Calculated properties

compound  space group  system  theory  energy of cleavage [J/m2]
LiC$_{12}$  #191  freestanding sheet, number of layers: 2  LDA  0.20
BAs  P-6m2  sheet, 1 layer  rev-vdW-DF2  0.28